We ran revTPSS on RbBa2P5O15 in #7 and found that its volume of the conventional unit cell (46 atoms) is 714.4 Å³ and its volume per atom is 15.53 Å³. We ran SevenNet-0 (machine-learned potential) on In2Al6AsPSb6 in #8 and found that its unit cell volume (32 atoms) is 940.6 Å³. We ran r²SCAN+U on Li2CoSnO4 in P2/m and found that its volume of the unit cell is 79.44 Å³ and its number of formula units Z is 1. When MoGa2Al in #139 is calculated with PET-OMat-S (machine-learned potential), the unit cell volume (8 atoms) is 122.1 Å³. When PtTi2Se2Te4 in #187 is calculated with rev-vdW-DF2, the conventional cell volume (9 atoms) is 233.7 Å³ and the volume per atom is 25.97 Å³. We ran PET-MAD-S 1.6 (machine-learned potential) on Ti5SnN6 in C2/m and found that its unit cell volume (Z = 2) is 241.9 Å³ and its volume per atom is 10.08 Å³. When YAl2N3 in #36 is calculated with GGA-PBEsol, the cell volume (24 atoms) is 297.6 Å³. We ran CHGNet 0.3.0 (machine-learned potential) on AlBAs2 in #156 and found that its cell volume V (Z = 2) is 144.4 Å³. We ran PET-MAD-S 1.6 (machine-learned potential) on In4NPAs2 in P3m1 and found that its cell volume V (8 atoms) is 193.7 Å³ and its volume per atom is 24.21 Å³. When MgZn3S2Se2 in #160 is calculated with DFT-LDA, the unit cell volume (hexagonal axes) is 506.1 Å³, the number of atoms in the cell is 24 and the volume per atom is 21.09 Å³. We ran r²SCAN on CuSeS in #31 and found that its unit cell volume is 107.6 Å³, its number of formula units Z is 2 and its volume per atom is 17.94 Å³. We ran r²SCAN on HfPtZn2 in Fm-3m and found that its unit cell volume (Z = 4) is 245.3 Å³. When NbW3S4Se4 in #6 is calculated with r²SCAN+D3(BJ), the cell volume (Z = 1) is 234.9 Å³. When ScIn2AlO6 in #12 is calculated with HSE, the unit cell volume is 220.6 Å³, the number of atoms in the cell is 20 and the volume per atom is 11.03 Å³. When Mn5Co24 in #217 is calculated with r²SCAN, the unit cell volume is 658.9 Å³ and the number of atoms in the cell is 58. When RbCa2IO6 in Pnnm is calculated with r²SCAN, the unit cell volume (20 atoms) is 299.8 Å³.